Computed values

Compound; Theory; Result
film of P63/mmc Hf(0001) on P63/mmc LiO(0001); r²SCAN+rVV10; "shortest interatomic distance across the interface 1.98 angstrom; dipole potential step across the interface 1.66 eV"
film of Fm-3m LaTe(100) on P63mc ZnO(10-10); r²SCAN+rVV10; "shortest interatomic distance across the interface 2.32 angstrom; dipole potential step across the interface -1.30 eV"
Fm-3m TaN(100) on I-42d CuAlSe2(110); r²SCAN+rVV10; "shortest interatomic distance across the interface 1.83 angstrom; dipole potential step across the interface -1.66 eV"
film of P63/mmc Sr(0001) on P63/mmc AuSn(0001); r²SCAN+rVV10; shortest interatomic distance across the interface 3.05 angstrom
P63/mmc Zn(0001) on C2/m Ni3Sn4(100), fit 2; r²SCAN+rVV10; shortest interatomic distance across the interface 2.33 angstrom
film of Pm-3m FeNi3(111) on P63/mmc LaSeF(0001); r²SCAN+rVV10; "shortest interatomic distance across the interface 2.32 angstrom; dipole potential step across the interface 0.491 eV"
Fm-3m TaC(100) on P4mm BaTiO3(100); r²SCAN+rVV10; "shortest interatomic distance across the interface 2.06 angstrom; dipole potential step across the interface -0.62 eV"
Pm-3m LaPd3(100) on P63/mmc MnTe(10-10); r²SCAN+rVV10; "shortest interatomic distance across the interface 2.61 angstrom; dipole potential step across the interface -0.286 eV"
film of P63/mmc Ru(0001) on Pnma GdGaO3(110); r²SCAN+rVV10; "shortest interatomic distance across the interface 2.09 angstrom; dipole potential step across the interface 0.244 eV"
film of P-6m2 WC(10-10) on F-43m AgI(100); r²SCAN+rVV10; "shortest interatomic distance across the interface 2.17 angstrom; dipole potential step across the interface -0.23 eV"
film of Cmmm Nb5B6(010) on R-3m La2GeI2(0001); r²SCAN+rVV10; "shortest interatomic distance across the interface 2.88 angstrom; dipole potential step across the interface -0.36 eV"
film of P4/mbm Nb3Si2(110) on I4mm Pb2ZrTiO6(100) [perovskite (110)]; r²SCAN+rVV10; "shortest interatomic distance across the interface 1.71 angstrom; dipole potential step across the interface 0.56 eV"
film of Pnma TiSi(110) on Pnma YAlO3(100); r²SCAN+rVV10; "shortest interatomic distance across the interface 1.91 angstrom; dipole potential step across the interface 0.685 eV"
film of Fm-3m ScAs(100) on Pnma SrTa2O6(100); r²SCAN+rVV10; "shortest interatomic distance across the interface 2.16 angstrom; dipole potential step across the interface 1.06 eV"
film of P-3m1 Co2AlSi2(01-11) on Cmm2 V2MoO8(010); r²SCAN+rVV10; "shortest interatomic distance across the interface 1.69 angstrom; dipole potential step across the interface -1.33 eV"
film of P63/mmc Ti2AlN(0001) on P42/nmc HfO2(100), fit 3; r²SCAN+rVV10; "shortest interatomic distance across the interface 1.98 angstrom; dipole potential step across the interface 2.83 eV"
Pm-3m HoRh(100) on Cmc21 SrBi2Ta2O9(100); r²SCAN+rVV10; "shortest interatomic distance across the interface 2.13 angstrom; dipole potential step across the interface -0.09 eV"
film of Pm-3m TmTl(100) on P212121 As2O5(100); r²SCAN+rVV10; "shortest interatomic distance across the interface 2.00 angstrom; dipole potential step across the interface -2.63 eV"
film of P3221 SiO2(10-10) on P-31m SrSb2O6(10-11); r²SCAN+rVV10; shortest interatomic distance across the interface 1.63 angstrom
film of Pm-3m Ti3AlN(100) on Fm-3m MgO(100); r²SCAN+rVV10; "shortest interatomic distance across the interface 2.08 angstrom; dipole potential step across the interface 2.03 eV"
film of P-3m1 Sb2Te(0001) on P21/m In6S7(100); r²SCAN+rVV10; "shortest interatomic distance across the interface 3.13 angstrom; dipole potential step across the interface -0.0763 eV"
film of Im-3m Mo(110) on P-3m1 SrMg2Sb2(0001); r²SCAN+rVV10; "shortest interatomic distance across the interface 2.67 angstrom; dipole potential step across the interface 1.77 eV"
film of Pm-3m Fe4N(110) on F-43m AlSb(110); r²SCAN+rVV10; "shortest interatomic distance across the interface 2.49 angstrom; dipole potential step across the interface -0.518 eV"
film of Pnma TiB(101) on P42/n Ag4SiO4(101); r²SCAN+rVV10; "shortest interatomic distance across the interface 2.01 angstrom; dipole potential step across the interface -0.81 eV"
Pm-3n V3Sn(111) on R3m InSe(0001); r²SCAN+rVV10; "shortest interatomic distance across the interface 2.39 angstrom; dipole potential step across the interface -1.21 eV"
film of I4mm Pb2ZrTiO6(100) [perovskite (110)] on I-42d CuGaSe2(110); r²SCAN+rVV10; "shortest interatomic distance across the interface 1.85 angstrom; dipole potential step across the interface -2.17 eV"
film of Pm-3m TiTc(100) on P212121 As2O5(100); r²SCAN+rVV10; "shortest interatomic distance across the interface 1.90 angstrom; dipole potential step across the interface -1.46 eV"
P-4m2 AlInAs2(001) [zincblende (100)] on F-43m InAs(100), fit 4; r²SCAN+rVV10; shortest interatomic distance across the interface 2.50 angstrom
film of Fm-3m Al(100) on P63/m AcCl3(10-11); r²SCAN+rVV10; "shortest interatomic distance across the interface 2.51 angstrom; dipole potential step across the interface -0.10 eV"
film of Im-3m Fe(100) on F-43m BP(100); r²SCAN+rVV10; shortest interatomic distance across the interface 2.22 angstrom
film of I-42d CdSnP2(100) on P-4m2 InGaP2(001) [zincblende (100)], fit 4; r²SCAN+rVV10; shortest interatomic distance across the interface 2.32 angstrom
film of P3221 SiO2(10-10) on R3m InGaZnO4(11-20); r²SCAN+rVV10; shortest interatomic distance across the interface 1.64 angstrom